Computed values

1. (110)-oriented cubic NiSi64 surface (P-43m), outermost layer 16 Si, subsurface 16 Si and 16 Si: r²SCAN WF 5.17 eV
2. (100)-oriented orthorhombic TaAsTe surface (Immm), slab thickness = 7.1 Å: PBEsol WF 4.81 eV
3. (111)-oriented orthorhombic CoTh3Te2 surface (Cmcm): r²SCAN WF 3.05 eV
4. (100)-oriented tetragonal CaPdMnGe2 surface (I-4m2), slab thickness = 8.3 Å: PBEsol WF 4.02 eV
5. (010)-oriented orthorhombic LaCo2Zn5 surface (Immm), slab thickness = 3.6 Å: r²SCAN+rVV10 WF 4.00 eV
6. (01-12)-oriented rhombohedral ZnCr3(SO4)6 surface (R3), outermost layer a half layer of O, subsurface O: r²SCAN WF 7.99 eV
7. Ni5Pt2 (C2/m), (100) surface, ending in half a plane of Ni over Ni and Ni: r²SCAN WF 4.52 eV
8. (001)-oriented CrB-type YGe surface (Cmcm): r²SCAN+rVV10 WF 3.24 eV
9. (10-10)-oriented hexagonal Mo5N3 surface (P6_3/mmc): r²SCAN WF 4.50 eV
10. (112)-oriented tetragonal AgCuZnSnTe4 surface (I-4), outermost layer AgCuZnSn, subsurface 2 Te: r²SCAN+rVV10 WF 4.43 eV
11. Zr6Sb2N (C2/m), (201) surface: r²SCAN WF 3.83 eV
12. BaRuZnP, (100)-oriented slab, thickness: approx. 8 Å, indexing: ordered cell: PBEsol WF 2.90 eV
13. Zr5Ni4Al (P4/m), (100) surface, ending in Ni over Zr: r²SCAN WF 4.25 eV
14. beta-FeP4 (C2/c), (131) surface, no spin: r²SCAN WF 5.25 eV
15. (110)-oriented orthorhombic Hf3MnN surface (Cmcm): r²SCAN WF 3.31 eV
16. (100)-oriented half-Heusler YbPtSb surface, outermost layer a half layer of Pt, subsurface YbSb: r²SCAN WF 4.14 eV